Computed values

## bcc W(110) covered by Mo(110), coincidence cell 2
r2SCAN+rVV10 results
work of separation: 6.49 J m⁻²
shortest interatomic distance across the interface: 2.72 Å
contact potential: -0.320 eV

## hexagonal NbN(10-10) covered by WSi2(001)
r2SCAN+rVV10 results
work of separation: 2.33 J m⁻²
shortest interatomic distance across the interface: 1.83 Å
contact potential: -1.00 eV

## Ca(100) covered by ScSe(100)
r2SCAN+rVV10 results
work of separation: 1.17 J m⁻²
shortest interatomic distance across the interface: 2.85 Å
contact potential: 0.10 eV

## Y2Si2O7(110) covered by Nb(110), coincidence cell 2
r2SCAN+rVV10 results
remark: this method failed a lab check: work of separation
work of separation: 1.39 J m⁻²

## CuGaS2(101) covered by Ta2Ni(101)
r2SCAN+rVV10 results
remark: this method failed a lab check: work of separation
work of separation: 2.68 J m⁻²

## GeS(001) covered by InSe(0001) [P63/mmc]
r2SCAN+rVV10 results
work of separation: 0.197 J m⁻²
shortest interatomic distance across the interface: 3.31 Å
interface dipole: 0.00199 eV

## SrV2O6(100) covered by GeSb2Te4(0001)
r2SCAN+rVV10 results
work of separation: 0.186 J m⁻²
shortest interatomic distance across the interface: 2.85 Å
interface dipole: -1.70 eV

## Cu3VSe4(110) covered by TaN(10-11) [P-62m]
r2SCAN+rVV10 results
remark: this method failed a lab check: work of separation
work of separation: 1.29 J m⁻²

## RuAl(110)–baddeleyite-type HfO2(001) interface
r2SCAN+rVV10 results
remark: this method failed a lab check: a work of adhesion's change between two substrates
work of separation: 1.85 J m⁻²
metal–substrate work of adhesion W_a (not exceeding 2σ_metal): 1.85 J m⁻²
wetting angle θ: 108 degrees

## As2Se3(010) covered by RbNdS2(10-14)
r2SCAN+rVV10 results
work of separation: 0.39 J m⁻²
shortest interatomic distance across the interface: 3.13 Å
interface dipole: -0.70 eV

## CuPN2(100) covered by Hf2S(0001)
r2SCAN+rVV10 results
remark: this method failed a lab check: work of separation
work of separation: 4.49 J m⁻²

## ZnGeAs2(110) covered by CuInSe2(110)
r2SCAN+rVV10 results
work of separation: 1.35 J m⁻²
shortest interatomic distance across the interface: 2.33 Å
interface dipole: 0.00 eV

## Bi2O2Se(101) covered by FePt(100)
r2SCAN+rVV10 results
remark: this method failed a lab check: work of separation
work of separation: 1.27 J m⁻²

## Rh(111)–MgO(001) interface
r2SCAN+rVV10 results
remark: this method failed a lab check: a work of adhesion's change between two substrates
work of separation: 1.00 J m⁻²
metal–substrate work of adhesion W_a (not exceeding 2σ_metal): 1.00 J m⁻²
wetting angle θ: 129 degrees

## TiN(001)–NbB(111) interface
r2SCAN+rVV10 results
work of separation: 2.32 J m⁻²
metal–substrate work of adhesion W_a (not exceeding 2σ_metal): 2.32 J m⁻²
wetting angle θ: 72 degrees
interfacial separation: 2.14 Å

## CuInSe2(110) covered by AgInS2(110), coincidence cell 2
r2SCAN+rVV10 results
work of separation: 1.12 J m⁻²
shortest interatomic distance across the interface: 2.27 Å
interface dipole: 0.21 eV

## TiB2(10-12) covered by NbPd3(001)
r2SCAN+rVV10 results
work of separation: 4.35 J m⁻²
shortest interatomic distance across the interface: 2.15 Å
contact potential: -0.35 eV

## F-43m GaSb(110) on I41/amd ZrSiO4(100)
r2SCAN+rVV10 results
work of separation: 0.69 J m⁻²
shortest interatomic distance across the interface: 2.04 Å
interface dipole: 0.18 eV

## Mo(110) on SrF2(111) (fluorite structure)
r2SCAN+rVV10 results
remark: this method failed a lab check: a work of adhesion's change between two substrates
work of separation: 0.59 J m⁻²
metal–substrate work of adhesion W_a (not exceeding 2σ_metal): 0.59 J m⁻²
wetting angle θ: 146 degrees

## Rh2P(111) covered by ZrGe(001)
r2SCAN+rVV10 results
work of separation: 2.95 J m⁻²
shortest interatomic distance across the interface: 2.55 Å
contact potential: -0.76 eV

## NdSF(001) covered by Sc5Si3(10-10)
r2SCAN+rVV10 results
remark: this method failed a lab check: work of separation
work of separation: 1.58 J m⁻²

## CaO2(001) covered by Cu3Au(100)
r2SCAN+rVV10 results
remark: this method failed a lab check: work of separation
work of separation: 3.21 J m⁻²

## Sc2O3(100) covered by LiTa3O8(010)
r2SCAN+rVV10 results
work of separation: 1.80 J m⁻²
shortest interatomic distance across the interface: 1.85 Å
interface dipole: 0.861 eV

## R-3c AlF3(0001) on P212121 BaSiO3(001)
r2SCAN+rVV10 results
work of separation: 0.93 J m⁻²
shortest interatomic distance across the interface: 1.73 Å
interface dipole: 2.34 eV

## Sb(0001)–Ta2Si(101) interface
r2SCAN+rVV10 results
work of separation: 2.00 J m⁻²
metal–substrate work of adhesion W_a (not exceeding 2σ_metal): 0.60 J m⁻²
wetting angle θ: 0 degrees
interfacial separation: 1.56 Å

## P63/mmc Re(0001) on R-3c NdAlO3(10-14), fit 3
r2SCAN+rVV10 results
remark: this method failed a lab check: work of separation
work of separation: 1.53 J m⁻²

## HfSiO4(100) covered by Ca3SiO(110)
r2SCAN+rVV10 results
work of separation: 1.23 J m⁻²
shortest interatomic distance across the interface: 2.32 Å
interface dipole: -1.02 eV

## Ba3W2O9(11-23) covered by KSmS2(0001)
r2SCAN+rVV10 results
work of separation: 0.305 J m⁻²
shortest interatomic distance across the interface: 2.50 Å
interface dipole: -1.62 eV

## Os(0001) on TaN-ended Ta2N(−12−11) (ε-Fe2N structure)
r2SCAN+rVV10 results
work of separation: 5.12 J m⁻²
metal–substrate work of adhesion W_a (not exceeding 2σ_metal): 5.12 J m⁻²
wetting angle θ: 66.1 degrees
interfacial separation: 2.18 Å

## Pd5B2(100) covered by Pt(111)
r2SCAN+rVV10 results
work of separation: 3.77 J m⁻²
shortest interatomic distance across the interface: 2.10 Å
contact potential: 0.974 eV

## R-3c Al2O3(0001) on Fddd RuGa2(001)
r2SCAN+rVV10 results
work of separation: 1.47 J m⁻²
shortest interatomic distance across the interface: 2.49 Å
interface dipole: -0.87 eV

## InI(010) covered by SiC2N4(100)
r2SCAN+rVV10 results
work of separation: 0.66 J m⁻²
shortest interatomic distance across the interface: 2.16 Å
interface dipole: 2.22 eV